Calculated properties

Cu2NV3 in #213 / r²SCAN / formation enthalpy -0.51 eV per atom
As3Sc4Te in #194 / r²SCAN / width of the hyperbolic region 0.17 eV / avg. Im ε_inter for λ from 800 to 2500 nm 17
Fe3Pd12Cu in P4/mmm / r²SCAN / iron 3d density of states at the Fermi energy per eV per iron atom 0.45 / palladium 4d density of states at the Fermi energy per eV per palladium atom 0.66 / copper 3d density of states at the Fermi energy per eV per copper atom 0.27
AsNaSe3Zn in #11 / r²SCAN+rVV10 / conduction-band effective mass 0.29 m_0
Ac2F2SSe in #164 / r²SCAN / per-atom electron population of the occupied Ac(6d) states 1.3 / barycentre of the filled part of the Ac 6d band referenced to the valence band edge E_v -3.28 eV / per-atom electron population of the occupied Ac(5f) states 0.4 / barycentre of the filled part of the Ac 5f band referenced to the valence band edge E_v -3.03 eV / per-atom electron population of the occupied Se(4p) states 4.6 / barycentre of the filled part of the Se 4p band referenced to the valence band edge E_v -0.94 eV
MnPbY in #194, using the ScMnPb cell parameters / MACE-MPA-0 (machine-learned potential) / minimum optical phonon frequency ω_min at the Γ point (imaginary modes negative) 72.83 cm-1
(1 0 1) AsCu2S4Tl surface in #121 / r²SCAN+rVV10 (remark: perhaps lowered by a distortion) / surface energy σ 0.23 J/m^2
Ba2In6Sr3 in #187 / r²SCAN / calculated electronic band gap 0.00 eV